crystal	space group	method	result
VWP₂ (vanadium tungsten phosphide)	P3̄m1, No. 164	DFT (r2SCAN)	average Bader volume per V atom 9.3 Å^3; average Bader volume per W atom 13.6 Å^3; average Bader volume per P atom 16.1 Å^3
RbZn₂AlS₄ (rubidium zinc aluminum sulfide)	I4̄2m, No. 121	DFT (r2SCAN)	low-frequency dielectric constant 10